First-principles data

1. orthorhombic Pb4GaTaO8 (Cmmm): PBEsol unit-cell volume (28 atoms) 396.9 Å³